Computed values

SbAs (R3m) | r2SCAN+rVV10 | PDOS(EF) of antimony 5s orbitals per eV per atom of Sb: 0.017 | PDOS(EF) of antimony 5p orbitals per eV per atom of Sb: 0.071 | PDOS(EF) of arsenic 4s orbitals per eV per atom of As: 0.018 | PDOS(EF) of arsenic 4p orbitals per eV per atom of As: 0.067
Sr3Y2MoO9 (P-3m1) | DFT-PBEsol | enthalpy of formation: -2.92 eV per atom
Co2Pt, film with its surfaces parallel to the (001) planes, ≈11-Å-thick layer | WC | density of electronic states g(E) within roughly 0.2 eV on either side of the Fermi level: 1.256 states/eV per atom | maximum local spin moment: 1.981 μ_B
monoclinic PdZr2S4 (No. 8) | DFT-r2SCAN | volume: 21.2 Å³/atom
tetragonal Fe5GeB2 (No. 140) | DFT-r2SCAN | second-order elastic constant C11: 335 GPa | second-order elastic constant C12: 148 GPa | second-order elastic constant C13: 135 GPa | second-order elastic constant C33: 270 GPa | second-order elastic constant C44: 145 GPa | second-order elastic constant C66: 123 GPa
EuNi2B2C (I4/mmm) | DFT-r2SCAN | ε′(633 nm): 1.0 | ε2 at 633 nm: 18
CsCl-type PdAl, shear strain of +2.25% between the [110] and [001] directions | DFT (LDA) | density of electronic states g(E) within roughly 0.2 eV on either side of the Fermi level: 0.316 states/eV per atom | Fermi velocity averaged over the Fermi surface: 10.44 10⁵ m/s
monoclinic BaNbP2O8 (No. 12) | WC (remark: doubtful: a missing or small moment may come from starting with too little spin, or none) | density of electronic states g(E) within roughly 0.4 eV on either side of the Fermi level: 0.485 states/eV per atom
orthorhombic In3AlAs2Bi2 (No. 42) | PET-OMAD-S (machine-learned potential) | lowest zone-center optical phonon frequency (negative if imaginary): 34.36 1/cm
SrGa2Se4 (Cccm) | G0W0 with spin-orbit coupling | calculated band gap: 3.35 eV
Cmcm TlI(010) on F-43m ZnS(110) | r2SCAN+rVV10 | W_sep: 0.34 J m⁻² | shortest film–substrate distance: 2.85 Å | dipole-induced potential shift at the interface: -0.87 eV
monoclinic Sr6AlMo3O14 (No. 5) | r2SCAN+U | calculated band gap: 1.17 eV
C15H10BrClO3S (P-1) | r2SCAN+rVV10 | enthalpy of formation: -0.15 eV per atom
monoclinic TiW (No. 11) | DFT-r2SCAN | second-order elastic constant C46: -1.2 GPa
hexagonal BaPd3Ga2 (No. 191) | DFT-r2SCAN | bandwidth of hyperbolic dispersion: 0.00 eV | average interband ε₂ between 800 and 2500 nm: 25
h-LuFeO3 (No. 185) | r2SCAN+U | nearest-neighbour bond length d(Fe–O): 1.93 Å | nearest-neighbour bond length d(Lu–O): 2.22 Å
cubic spinel zinc gallium oxide | DD-r2SCANH with spin-orbit coupling | calculated band gap: 5.62 eV
monoclinic Zr4Pd2In5 (No. 10) | DFT-r2SCAN | volume: 21.1 Å³/atom
orthorhombic Y2Pt3Ga5 (No. 36) | isotropic Eliashberg theory in r2SCAN | isotropic Eliashberg Tc (r2SCAN): 1.3 K
ZrCrFe (Amm2) | DFT-r2SCAN | second-order elastic constant C11: 199 GPa | second-order elastic constant C12: 56.7 GPa | second-order elastic constant C13: 74.9 GPa | second-order elastic constant C22: 187 GPa | second-order elastic constant C23: 60.4 GPa | second-order elastic constant C33: 163 GPa
orthorhombic cupric selenide (CuSe) (No. 61) | DFT-HSE06 | calculated band gap: 0.87 eV
monoclinic C5H6O6U (No. 14) | r2SCAN+rVV10 | average QTAIM atomic volume of U: 14.8 Å³ | average QTAIM atomic volume of H: 5.9 Å³ | average QTAIM atomic volume of C: 7.1 Å³ | average QTAIM atomic volume of O: 16.7 Å³
rhombohedral Ca2SbAt (No. 166) | r2SCAN+rVV10 | electric field gradient (EFG) Vzz at calcium nuclei: 1.61 ×10²¹ V/m² | Ca quadrupolar asymmetry parameter ηQ: 0.00 | magnitude of the Ca quadrupole coupling constant: 1.58 MHz | highest-frequency Ca NQR line: 0.339 MHz | electric field gradient (EFG) Vzz at antimony nuclei: 4.49 ×10²¹ V/m² | Sb quadrupolar asymmetry parameter ηQ: 0.00
triclinic US2O9 (No. 2) | DFT-r2SCAN | clamped-ion dielectric permittivity ε(∞): 2.82 | ionic dielectric constant: 3.64 | index of refraction: 1.68 | optical birefringence: 0.089 | sub-gap reflectivity R: 0.064 | αe: 15.5 Å³ per formula unit